Computed values

With HSE06 hybrid DFT, we obtain for CdGa$_4$Sb$_4$Se(01$\bar{1}$20) surface [R3m, #160] (Se-terminated, with CdGa$_4$Sb$_4$ beneath, from the bulk band edges) a surface ionization potential of 4.84 eV.
With r2SCAN+rVV10, we obtain for InSiSe$_3$(10$\bar{1}$2) surface [P$\bar{3}$1m, #162] (Se-terminated, with Se, InSi, Se and Se beneath, from the bulk band edges) a surface ionization potential of 6.05 eV.
With r2SCAN meta-GGA, we obtain for Ba$_2$HgAsBi(110) surface [Cmc2$_1$, #36] (film 9.2 angstroms in thickness) a surface ionization potential of 2.60 eV.
With r2SCAN meta-GGA, we obtain for wurtzite ZnS(11$\bar{2}$0) surface [P6$_3$mc, #186] a surface ionization potential of 6.37 eV. In the lab, ZnS (phase not stated) shows a surface ionisation energy of 7.6 eV.
Calculations on α-Cu(IO$_3$)$_2$(10$\bar{1}$) surface (terminated by O (out of IO), with O, I (out of IO) and IO beneath, from the bulk band edges) with HSE06 hybrid DFT yield a surface ionization potential of 7.95 eV.
With HSE06 hybrid DFT, we obtain for BiS$_2$(100) surface [P2$_1$, #4] (Bi-terminated, with S beneath, from the bulk band edges) a surface ionization potential of 5.44 eV.
With r2SCAN meta-GGA, we obtain for the (10-10) surface of La3MgAlS7 [P63] (ending in half a plane of Mg over S, from the bulk band edges) a surface ionization potential of 5.10 eV.
Calculations on the (001) surface of YAgSe2 [P212121] (ending in Se over YAg, Se and Se, from the bulk band edges) with HSE06 hybrid DFT yield a surface ionization potential of 6.34 eV.
With r2SCAN+D3(BJ)+SOC, we obtain for SnGe$_3$(110) surface [I$\bar{4}$2d, #122] (8.3 Å slab, dangling bonds saturated with H) a surface ionization potential of 4.56 eV.
Calculations on CsAuCl$_4$(111) surface [C2/c, #15] (Cl-terminated, with Cl, Cl, Cl and Cs beneath, from the bulk band edges) with r2SCAN+rVV10 yield a surface ionization potential of 7.43 eV.
With HSE06 hybrid DFT, we obtain for BaTi$_4$(PO$_4$)$_6$(0001) surface [R$\bar{3}$, #148] (Ti-terminated, with 3 O beneath, from the bulk band edges) a surface ionization potential of 5.79 eV.
With r2SCAN meta-GGA, we obtain for KNaGeO$_3$(110) surface [Pna2$_1$, #33] (Na-terminated, with KO beneath, from the bulk band edges) a surface ionization potential of 4.42 eV.
Calculations on stannite Cu$_2$CdSiTe$_4$(001) surface (terminated by a half-occupied layer of Cu, with 2 Te beneath, from the bulk band edges) with r2SCAN+rVV10 yield a surface ionization potential of 4.60 eV.
Calculations on a nanosheet of Re$_2$STe$_3$ [P$\bar{1}$, #2] (1-layer) with HSE06+D3 yield a surface ionization potential of 5.28 eV.
Calculations on pyrochlore La$_2$Hf$_2$O$_7$(110) surface (terminated by a half-occupied layer of LaHf, with 2 O beneath, from the bulk band edges) with r2SCAN meta-GGA yield a surface ionization potential of 4.33 eV.
With r2SCAN+D4, we obtain for La$_3$NS$_3$(100) surface [Pnma, #62] a surface ionization potential of 4.86 eV.
Calculations on GeSiO$_4$(010) surface [Cmmm, #65] (film 9.2 angstroms in thickness) with DFT-LDA yield a surface ionization potential of 7.80 eV.
Calculations on BiF$_5$(210) surface [I4/m, #87] (terminated by 2 F (out of BiF$_5$), with BiF$_3$ (out of BiF$_5$) and BiF$_5$ beneath, from the bulk band edges) with r2SCAN+rVV10 yield a surface ionization potential of 11.05 eV.
With HSE06 hybrid DFT, we obtain for the (20-1) surface of Ba2Sb2O2Se3 [C2/m] (ending in Se over Sb, from the bulk band edges) a surface ionization potential of 4.64 eV.
With HSE06 hybrid DFT, we obtain for Rb$_3$NaTiO$_4$(100) surface [P2$_1$/c, #14] (Rb-terminated, with O beneath, from the bulk band edges) a surface ionization potential of 4.14 eV.
Calculations on huntite-type LaFe$_3$(BO$_3$)$_4$(11$\bar{2}$3) surface (terminated by 2 O (out of 3 O), with B, a half-occupied layer of Fe, O, a half-occupied layer of O, Fe, a half-occupied layer of B, O (out of LaO), a half-occupied layer of O and 3 O beneath, from the bulk band edges) with r2SCAN+U yield a surface ionization potential of 6.96 eV.
With HSE06 hybrid DFT, we obtain for Ba$_2$YGaTe$_5$(010) surface [Cmc2$_1$, #36] (terminated by a half-occupied layer of Te, with Te beneath, from the bulk band edges) a surface ionization potential of 5.77 eV.
Calculations on the (11-2) surface of Sr2PrSbO6 [P21/c] with r2SCAN meta-GGA (remark: 4f levels left out) yield a surface ionization potential of 5.57 eV.
With HSE06 hybrid DFT, we obtain for the (001) surface of Bi4Ta2O11 [P-1] (ending in half a plane of O over O, from the bulk band edges) a surface ionization potential of 7.44 eV.